Calculated properties

- PtTe2 on PtSTe: r2SCAN+rVV10 with HSE06 band edges CBM of PtTe₂ relative to PtSTe -0.0766 eV
- MoTe₂/MoSe₂ bilayer: r2SCAN+rVV10 with HSE06 band edges CBM of MoTe₂ relative to MoSe₂ 0.0453 eV
- PdS2 on MoSeS: r2SCAN+rVV10 with HSE06 band edges CBM of PdS₂ relative to MoSeS 0.333 eV
- WSeS on PtTeSe: r2SCAN+rVV10 with HSE06 band edges CBM of WSeS relative to PtTeSe 0.515 eV